formula, space group, method, shortest Ir–Ga distance [Å], shortest Ru–Ga distance [Å]
Ga₂IrRu, #123, r2SCAN, 2.60, 2.60